First-principles data

r²SCAN+rVV10 predicts that As₂O₃ (P2₁) (for T = 300 K) has a heat-carrier mean free path (median) of 4.8 nm, a median speed of heat-carrying phonons of 1.7 km s⁻¹ and a median heat-carrier lifetime of 2.8 ps.
r²SCAN + spin-orbit coupling predicts that Mg₃MoO₆ (R3) has a valence-band spin-splitting energy of 25 meV, a conduction-band spin splitting Δ_c of 5 meV and a spin-splitting parameter α of the conduction band of 0.09 eV Å.
QSGW predicts that GaSiO₃ (P3̄1m) (shear strain of +2.25% between the [11̄00] and [0001] directions) has a calculated minimum direct band gap of 7.498 eV.
r²SCAN+rVV10 predicts that GaSbO4 (I41md) has an enthalpy of formation of -1.87 eV per atom.
r²SCAN with HSE06's shift gives B–Al–O glass (26 at.% B, 14 at.% Al and 60 at.% O) (remark: a learned potential made the glass) a calculated Tauc band gap of 6.995 eV and an index of refraction (n) for 633 nm light of 1.518.
r2SCAN gives glassy Co₃B (remark: a learned potential made the glass; this method failed its lab check) a lattice component of the thermal conductivity at 300 K of 0.94 W/mK.
r²SCAN+U gives YFeCrO5 (P21/c) a magnetic moment of 0.38 Bohr magnetons per atom.
r²SCAN+D3(BJ) predicts that Sb₂As₂Te₃ (Pm) (remark: doubtful: it includes the strain energy of another functional's geometry) has an enthalpy of formation of -0.01 eV per atom.
r2SCAN gives TiVGaN (P3̄m1) a mean atomic volume of 12.2 Å3/atom.
PET-MAD-S 1.6+D3(BJ) (machine-learned potential) predicts that RbCuC2 (P4/mmm) has a bulk elastic modulus of 34 GPa.
r²SCAN+rVV10 predicts that Ar(100) deposited on Ge(100) has an interface separation energy of 0.135 J/m², a shortest distance across the interface of 3.71 angstrom and a potential step due to the interface dipole of -0.217 eV.
HSE06 gives Te₈O₁₇F₁₅ (P1̄) a calculated E_gap of 2.91 eV.
r²SCAN+rVV10 gives Tl₂Sc₂PaSe₆ (C2/m) a hull distance of 24 meV/atom, an energy of cohesion of 4.77 eV per atom, a density of 6.26 g/cm3 and a ΔE_f with SOC of -1.453 eV per atom.
r2SCAN predicts that a (1 0 0) slab of BaPd₂Al (Pmmn) (6.5 Å thick) has a N(E) within ~0.2 eV of E_F of 0.474 states/eV per atom.
r²SCAN+rVV10 and r²SCAN gives La₅InTe₈ (I4̄) a Fröhlich α (electrons) of 0.962, an electron polaron binding energy of 17 meV, a polaron effective mass m*_p (electron) of 0.68 m_0, a hole polaron coupling constant (Froehlich alpha) of 1.01, an E_bind of the hole polaron of 18 meV and a polaronic hole mass of 0.73 m_0.
HSE06 gives SmTb(PO₄)₂ (I4̄m2) (remark: 4f levels left out) a calculated E_gap of 7.72 eV.
r²SCAN+D3(BJ) predicts that ZrP₂O₆F₂ (P3̄m1) (under biaxial strain of +2% in the (0001) plane) has a softest optical mode frequency at q = 0 (negative if unstable) of 55.24 cm⁻¹.
r2SCAN predicts that La₃RhAu₂ (C2/m) has an unscreened free-electron (Drude) plasma energy of 3.35 eV, a smallest principal Drude plasma energy ħω_p of 3.29 eV, a lowest volume plasmon energy E_p of 11.23 eV, a −Re(ε)/Im(ε) at a wavelength of 633 nm of 1.2, a solar absorptance α_s (opaque) of 39 % and a visible light transmission (VLT) through a 10 nm film of 44 %.
r2SCAN gives Pd₄Cu₃Zn₂ (P3̄m1) an ω_p of 6.28 eV, a root-mean-square Fermi velocity of 8.17 ×10⁵ m/s, a λ × ρ_0 of 10.5 ×10⁻¹⁶ Ω m², a lowest free-carrier plasma energy of 5.96 eV, a max. plasma freq. of 6.44 eV and a figure of merit ρλ along the optimal transport axis of 10.2 ×10⁻¹⁶ Ω m².
r²SCAN+rVV10 predicts that PdMo₆Te₆ (C2) has a Pd 4d contribution to N(E_F) in states per eV per Pd atom of 0.84, a Mo 4d contribution to N(E_F) in states per eV per Mo atom of 0.44, a Te 5s contribution to N(E_F) in states per eV per Te atom of 0.009 and a Te 5p contribution to N(E_F) in states per eV per Te atom of 0.43.
r2SCAN predicts that a (1 0 0) slab of TaNb₂Ir (P4₂/mmc) (outermost layer half a layer of Nb, subsurface Ta₂Ir) has an E_vac − E_F of 4.21 eV.
r2SCAN predicts that B4 MgO has a largest squared coupling factor of the longitudinal thickness mode of 34.9 %, a piezoelectric charge coefficient d_33 along the direction of its maximum of 43.6 pC/N, a maximum longitudinal piezoelectric constant e_33 of 1.97 C/m2, a max. clamped-film piezoelectric constant e31,f of 2.35 C/m2, a maximum longitudinal piezoelectric voltage coefficient of 257.7 mV m/N and a highest thin-film figure of merit for energy harvesting (e31,f²/ε) of 59.7 GPa.
r2SCAN predicts that Mg₃Ag₈ (C2/m) has an elastic modulus c46 of -0.5 GPa.
MACE-MPA-0 (machine-learned potential) predicts that Zr3B2 (P4/mbm) has a mean atomic volume of 15.2 Å3/atom.